Simulation summary

crystal	symmetry	theory	result
Tl<sub>2</sub>CdGeTe<sub>4</sub>	#121	r2SCAN+rVV10	C<sub>11</sub> 38.7 GPa; C<sub>12</sub> 20.0 GPa; C<sub>13</sub> 17.6 GPa; C<sub>33</sub> 60.9 GPa; C<sub>44</sub> 14.0 GPa; C<sub>66</sub> 13.3 GPa
BiSn<sub>4</sub>Te<sub>2</sub>Se	#10	r2SCAN+rVV10	C<sub>46</sub> 15.3 GPa
V4(P4O13)(PO4)(P2O7)	P-1	r2SCAN+U	C<sub>44</sub> 46.0 GPa; C<sub>55</sub> 43.9 GPa; C<sub>66</sub> 73.1 GPa; C<sub>14</sub> -13.2 GPa; C<sub>15</sub> -6.0 GPa; C<sub>16</sub> -8.2 GPa
MnTi5N6	C2/m	DFT (r2SCAN)	C<sub>44</sub> 185 GPa; C<sub>55</sub> 182 GPa; C<sub>66</sub> 181 GPa; C<sub>15</sub> -7.6 GPa; C<sub>25</sub> 11.5 GPa; C<sub>35</sub> -0.1 GPa